Calculations on Sc2BaO4 in C2/c with DFT (r2SCAN) yield a net magnetization of 0.00 μB per atom. With r2SCAN+rVV10, we obtain for TlRbSb2Te4 in P2/m a lowest optic-mode frequency ω_opt,min of 7 1/cm and a top of the phonon spectrum at Γ with the LO–TO correction applied of 163 1/cm.